{"formula": "TaNb2W4Cr", "sg": "#166", "xc": "LDA", "remark": "doubtful: it includes the strain energy of another functional's geometry", "E_form [eV atom⁻¹]": 0.01}
{"formula": "In2Al5P3Bi4", "sg": "#160", "xc": "SevenNet-0 (machine-learned potential)", "E_form [eV atom⁻¹]": -0.08}
{"formula": "HfCo6Zn6", "sg": "Immm", "xc": "r2SCAN", "E_form [eV atom⁻¹]": -0.10}
{"formula": "chromium uranate", "sg": "#60", "xc": "r2SCAN+U", "E_form [eV atom⁻¹]": -3.05}
{"formula": "La4PdGe3", "sg": "Pmm2", "xc": "r2SCAN", "E_form [eV atom⁻¹]": -0.88}
{"formula": "Li2AuBi", "sg": "#216", "xc": "r2SCAN", "E_form [eV atom⁻¹]": -0.47}
{"formula": "Li3Pb2Lu3Te8", "sg": "#166", "xc": "r2SCAN+rVV10", "E_form [eV atom⁻¹]": -1.15}
{"formula": "CrAu7", "sg": "P4/mmm", "xc": "r2SCAN", "E_form [eV atom⁻¹]": -0.05}
{"formula": "TlRbK2Cl4", "sg": "#10", "xc": "PET-MAD-S 1.6 (machine-learned potential)", "E_form [eV atom⁻¹]": -1.99}
{"formula": "tetragonal perovskite TiSnO3", "sg": "#99", "xc": "r2SCAN", "E_form [eV atom⁻¹]": -2.46}
{"formula": "YCo", "sg": "#166", "xc": "r2SCAN+rVV10", "E_form [eV atom⁻¹]": -0.10}
{"formula": "zinc aluminate", "sg": "#111", "xc": "MACE-MPA-0 (machine-learned potential)", "E_form [eV atom⁻¹]": -2.61, "expt.": "ZnAl2O4 (cubic, Fd-3m): formation enthalpy -2071.1 kJ/mol (298 K)"}
{"formula": "Ru2FeGa", "sg": "Fm-3m", "xc": "r2SCAN", "E_form [eV atom⁻¹]": -0.23}
{"formula": "Al5BiAs2Se3", "sg": "#25", "xc": "SevenNet-l3i5 (machine-learned potential)", "E_form [eV atom⁻¹]": -0.50}
{"formula": "La2Pt", "sg": "#166", "xc": "vdW-DF3-opt1", "E_form [eV atom⁻¹]": -0.73}
{"formula": "C2H5Cu2N5O5S", "sg": "P21/c", "xc": "r2SCAN+rVV10", "E_form [eV atom⁻¹]": -0.59}
{"formula": "CaGeO3", "sg": "P-1", "xc": "r2SCAN", "E_form [eV atom⁻¹]": -2.52, "expt.": "formation enthalpy -1285.3 kJ/mol (triclinic, 298 K)"}
{"formula": "Rb2Nb2P2S11", "sg": "P21/m", "xc": "r2SCAN+rVV10", "E_form [eV atom⁻¹]": -0.94}
{"formula": "ordered HfSe0.25S0.75Te", "sg": "#8", "xc": "LDA", "remark": "doubtful: it includes the strain energy of another functional's geometry", "E_form [eV atom⁻¹]": -1.22}
{"formula": "chalcopyrite BeGeAs2", "xc": "HSE06", "E_form [eV atom⁻¹]": -0.25}
{"formula": "TiNb11", "sg": "#65", "xc": "PET-OMat-S (machine-learned potential)", "E_form [eV atom⁻¹]": 0.01}
{"formula": "Y2IrPdC", "sg": "#123", "xc": "PET-OMat-S (machine-learned potential)", "E_form [eV atom⁻¹]": -0.72}
{"formula": "Sc10PdAg3", "sg": "P63/mmc", "xc": "r2SCAN", "E_form [eV atom⁻¹]": -0.29}
{"formula": "Ti3Rh2NiGaAl2", "sg": "#38", "xc": "LDA", "remark": "doubtful: it includes the strain energy of another functional's geometry", "E_form [eV atom⁻¹]": -0.73}
{"formula": "RuWO4N", "sg": "#65", "xc": "r2SCAN+rVV10", "E_form [eV atom⁻¹]": -1.31}
{"formula": "TiSbTe4", "sg": "#12", "xc": "r2SCAN+rVV10", "E_form [eV atom⁻¹]": -0.44}
{"formula": "EuTl3", "sg": "Pm-3m", "xc": "r2SCAN", "E_form [eV atom⁻¹]": -0.34}
{"formula": "InHfSbO6", "sg": "#163", "xc": "r2SCAN", "E_form [eV atom⁻¹]": -2.31}
{"formula": "Ca8Cr7NbO32", "sg": "#23", "xc": "r2SCAN+U", "E_form [eV atom⁻¹]": -2.48}
{"formula": "Pt8In2Bi", "sg": "#123", "xc": "r2SCAN", "E_form [eV atom⁻¹]": -0.33}
{"formula": "AgTiTe2", "sg": "#8", "xc": "r2SCAN", "E_form [eV atom⁻¹]": -0.49}
{"formula": "Nb2Mn3Ru", "sg": "P63/mmc", "xc": "r2SCAN", "E_form [eV atom⁻¹]": -0.15}